formula, space group, system, method, result, experimental value
GeP2Te4, I-4m2, at 3 GPa, MACE-MPA-0 (machine-learned potential), atomic volume 25 Å3/atom, -
TlPd3O4, "Fm-3m, No. 225", -, r²SCAN+rVV10, density 8.86 g/cm^3; decomposition energy (negative if stable) -98 meV per atom; energy of cohesion 4.14 eV per atom, density 8.74 g/cm³ (cubic)
La3AlO, "Pm-3m, No. 221", -, anisotropic Eliashberg theory in PBEsol, anisotropic Eliashberg Tc 0.0 K, -
Ir3Ag, P4/mmm, -, r²SCAN+SOC, average DOS within approximately ±0.2 eV of the Fermi level 0.705 states/eV per atom; ⟨vF⟩ 4.891 10⁵ m/s, -
NO2Br, Pmmn, -, BSE on r²SCAN, nitrogen K-edge XANES linear dichroic signal 20.760 Mb; E_CBM − E_peak for the first N K-edge XANES peak (BSE) 5.2 eV, -
Cs4SrSb2, "I-42d, No. 122", -, PBE, atomic volume 61 Å3/atom, -
Si2B2ON4, "C2, No. 5", -, r2SCAN, density 2.32 g/cm^3; decomposition energy (negative if stable) 71 meV per atom; energy of cohesion 6.42 eV per atom, -
ScNiSi2, Cmcm, "(001) surface, no spin", r2SCAN, E_vac − EF 4.4 eV, -
LiMgB, "Pnma, No. 62", -, r2SCAN, atomic volume 15 Å3/atom, -
GdRh2Zn, "Fm-3m, No. 225", -, r2SCAN, density 10.67 g/cm^3; energy of cohesion 4.69 eV per atom; N(EF) 0.48 per eV per atom, -
ordered In0.2Ga0.4Al0.4P, "Imm2, No. 44", -3.6% biaxial strain parallel to (010), revTPSS, orientationally averaged effective hole mass (harmonic average) 0.293 m_e, -
NaSbP2Se6, "P2_1, No. 4", -, r²SCAN+rVV10, density 4.42 g/cm^3; decomposition energy (negative if stable) 13 meV per atom; energy of cohesion 3.11 eV per atom, -